## MgPd2Al2 (space group P4/mbm)
r²SCAN results
volume of the unit cell: 155.8 Å³
number of atoms in the cell: 10

## ordered Mg<sub>0.2</sub>Cd<sub>0.2</sub>Hg<sub>0.6</sub>S (space group Imm2)
r²SCAN results
volume of the unit cell: 503.7 Å³
number of atoms in the cell: 20

## orthorhombic silicon(IV) sulfide
r2SCAN+rVV10 results
volume of the unit cell (Z = 4): 290.2 Å³

## Hf<sub>2</sub>Co<sub>2</sub>Cu (space group P4/mbm)
HSE results
remark: doubtful: it relaxed to a cell whose proportions differ from the given one's by over 8%
volume of the unit cell (Z = 2): 152.3 Å³
volume per atom: 15.23 Å³

## ordered Ta<sub>0.5</sub>Nb<sub>0.5</sub>Fe<sub>2</sub> (space group P-3m1)
GGA-PBEsol results
remark: doubtful
volume of the unit cell (12 atoms): 148.0 Å³

## SrFeVO<sub>5</sub> (space group C2/c)
r2SCAN+U results
volume of the unit cell (Z = 4): 418.6 Å³

## CaLu<sub>14</sub>W<sub>8</sub>TcO<sub>48</sub> (space group P1)
r²SCAN results
volume of the unit cell (Z = 1): 856.8 Å³

## RhPd (space group P4/mmm)
GGA-PBE results
volume of the unit cell: 29.57 Å³
number of formula units Z: 1
volume per atom: 14.79 Å³